Computed values

U₄Os₇Si₆ (Im3̄m, no. 229)
functional: the Hubbard-I limit (on PBEsol, with multiplets scaled as the lanthanides' are)
f ion's valence in the Hubbard-I limit: 4
energy to bring an electron from the filled bands into the f shell, in the Hubbard-I limit: 1.0 eV